Simulation summary

When wurtzite AlP (P63mc) is calculated with revPBE, the unit cell volume is 84.76 Å³ and the number of formula units Z is 2.
We ran r²SCAN on Ni3Cu5 (Cmmm) and found that its unit cell volume is 176.4 Å³ and its number of atoms in the cell is 16.
We ran HSE06+D3(BJ) on As3PTe6 (Pm) and found that its unit cell volume (10 atoms) is 255.1 Å³.
When aluminum monoxycarbide (I-42d) is calculated with r²SCAN, the unit cell volume is 178.3 Å³ and the number of atoms in the cell is 16.
We ran GGA-PBEsol on Ca3Zn2As4 (C2/m) and found that its unit cell volume is 386.8 Å³ and its number of formula units Z is 2.
When Fe3Ni (R-3m) is calculated with PET-OMat-S (machine-learned potential), the unit cell volume (hexagonal axes, Z = 3) is 137.8 Å³.
We ran optB86b-vdW on beta-stannous fluoride (P212121) and found that its unit cell volume (Z = 4) is 208.0 Å³.
We ran r²SCAN on Rh2PrSi2 (I4/mmm) and found that its unit cell volume is 171.8 Å³ and its number of formula units Z is 2.
We ran r²SCAN on VTiO3 (R3c) and found that its unit cell volume (hexagonal axes) is 306.6 Å³ and its number of formula units Z is 6.
When BiCaS2Br (C2/m) is calculated with GGA-PBEsol, the unit cell volume is 529.7 Å³ and the number of formula units Z is 4.
We ran r²SCAN on WIn3 (Fm-3m) and found that its unit cell volume (Z = 4) is 336.4 Å³.
We ran r²SCAN on sodium cerate (C2/c) and found that its unit cell volume is 683.0 Å³ and its number of formula units Z is 8.